formula; system; functional; remark; result
amorphous Si2N2O; P on O's site, mean over sites; HSE06 hybrid DFT; "this method missed its lab check in oxides; a learned potential made the glass; often inside a band"; "vertical charge transition level above the VBM, charge 0 to +1 0.06 eV; Ec − E_vert(0→+1) 4.71 eV"
melt-quenched amorphous Ge₃₃.₃₃O₆₆.₆₇; N substitutional on O, avg. over sites; HSE06 hybrid DFT; "this method missed its lab check; a learned potential made the glass; only 2 of 6 sites gave a value"; "vertical charge transition level above the VBM, charge +1 to 0 2.76 eV; Ec − E_vert(+1→0) 2.39 eV"